We ran DFT-r2SCAN on AgInZrS4 [Imma] and found that its isochoric heat capacity (50 K) is 53.9 J/(mol K), its isochoric heat capacity (100 K) is 102.9 J/(mol K), its isochoric heat capacity (200 K) is 147.7 J/(mol K), its isochoric heat capacity (298 K) is 161.0 J/(mol K), its isochoric heat capacity (600 K) is 170.8 J/(mol K) and its isochoric heat capacity (1000 K) is 173.6 J/(mol K). We ran r2SCAN+rVV10 on Ag5In2Cl12 [C2/m, #12] and found that its isochoric heat capacity (50 K) is 200 J/(mol K), its isochoric heat capacity (100 K) is 338 J/(mol K), its isochoric heat capacity (200 K) is 429 J/(mol K), its isochoric heat capacity (298 K) is 452 J/(mol K), its isochoric heat capacity (600 K) is 467 J/(mol K) and its isochoric heat capacity (1000 K) is 471 J/(mol K).